Formula  Space group  Case  Theory  E_g (HSE06 starting point for G₀W₀) [eV]
CdNi2O3  #164  start: HSE06  DFT (HSE06)  2.30